Mn₅Fe₃ (space group Cmmm), (110) surface plane, terminated by Mn over Fe and, on the other side, terminated by 2 Mn over Mn | r2SCAN meta-GGA | mean surface energy γ 1.92 J/m² | mean tensile surface stress averaged over in-plane directions 1.2 N/m
Ge₇Si₂₅ (space group P1), (023̄) surface plane, terminated by Ge₂Si₁₄ over Ge₅Si₁₁ and, on the other side, terminated by Ge₅Si₁₁ over Ge₂Si₁₄ | r2SCAN meta-GGA | mean surface energy γ 1.51 J/m² | mean tensile surface stress averaged over in-plane directions 0.9 N/m
Ba₃Sr₃As₂P₄ (space group P6̄2m), (112̄0) surface plane, terminated by 2 Ba over Ba and, on the other side, terminated by Sr over 2 Sr | r2SCAN+rVV10 (remark: The ionisation energy lies outside the usual range, so it may be wrong) | mean surface energy γ 0.76 J/m² | occupied surface-state energy relative to the VBM 0.16 eV | mean tensile surface stress averaged over in-plane directions 0.5 N/m
NbRhIr₂ (space group P4/mmm), (100) surface plane, terminated by NbIr over RhIr and, on the other side, terminated by RhIr over NbIr | r2SCAN meta-GGA | mean surface energy γ 3.20 J/m² | mean tensile surface stress averaged over in-plane directions 2.9 N/m
AuInCr₄S₈ (space group F4̄3m), (111) surface plane, terminated by half a layer of Cr over Au and, on the other side, terminated by half a layer of Cr over In | r2SCAN meta-GGA | mean surface energy γ 0.87 J/m² | mean tensile surface stress averaged over in-plane directions -0.6 N/m
Co₂B (space group I4/mcm), (110) surface plane, terminated by Co over 2 B and, on the other side, terminated by 2 Co over Co | r2SCAN meta-GGA | mean surface energy γ 2.96 J/m² | mean tensile surface stress averaged over in-plane directions 2.5 N/m
Sr₈Rh₅ (space group Pm3̄m), (100) surface plane, terminated by half a layer of Rh over 4 Sr | r2SCAN meta-GGA | mean surface energy γ 0.70 J/m² | mean tensile surface stress averaged over in-plane directions -1.0 N/m
Nd₃CuSnS₇ (space group P6₃), (0001) surface plane, terminated by S over 3 Nd and, on the other side, terminated by Sn over 3 S | r2SCAN meta-GGA | mean surface energy γ 0.75 J/m² | mean tensile surface stress averaged over in-plane directions 0.7 N/m
Tl₂Zr₃OF₁₂ (space group R3̄m), (011̄2) surface plane, terminated by Tl₂F₂ over 2 F, Zr, F, TlF₂ and F and, on the other side, terminated by 2 F over Zr, F, TlF₂ and 3 F | r2SCAN meta-GGA | mean surface energy γ 0.45 J/m² | mean tensile surface stress averaged over in-plane directions 0.5 N/m
HfRhCu₂ (space group I4/mmm), (001) surface plane, terminated by HfRh over 2 Cu and, on the other side, terminated by 2 Cu over HfRh | r2SCAN meta-GGA | mean surface energy γ 2.12 J/m² | mean tensile surface stress averaged over in-plane directions 2.1 N/m
CuHg₂GaTe₄ (space group I4̄), (001) surface plane, terminated by half a layer of CuHg over 2 Te | r2SCAN+rVV10 | mean surface energy γ 0.54 J/m² | mean tensile surface stress averaged over in-plane directions 0.3 N/m
CaAu₄Al₈Si (space group P4mm), (001) surface plane, terminated by Ca over Si and, on the other side, terminated by Au over 2 Al, Au, 2 Al, Au and 2 Al | r2SCAN meta-GGA | mean surface energy γ 1.19 J/m² | mean tensile surface stress averaged over in-plane directions -0.5 N/m
Y₃Mg₂Ir₂PtZn (space group Amm2), (001) surface plane, terminated by half a layer of Zn over 2 Mg and, on the other side, terminated by half a layer of Zn over 2 Y | r2SCAN meta-GGA | mean surface energy γ 1.27 J/m² | mean tensile surface stress averaged over in-plane directions 1.6 N/m
SrCa₃IrO₆ (space group C2), (110) surface plane, terminated by Sr over O and, on the other side, terminated by O over 2 Ca, O and Ca | r2SCAN meta-GGA | mean surface energy γ 1.21 J/m² | mean tensile surface stress averaged over in-plane directions 1.1 N/m
SrFeTeO₆ (space group C2), (111) surface plane, terminated by 2 O over Fe and, on the other side, terminated by 2 O over Te | r2SCAN meta-GGA | mean surface energy γ 0.81 J/m² | mean tensile surface stress averaged over in-plane directions 1.1 N/m
InGa2Cl7 (space group Pna21), (001) surface, ending in Cl over Cl | r2SCAN+rVV10 | mean surface energy γ 0.16 J/m² | mean tensile surface stress averaged over in-plane directions 0.1 N/m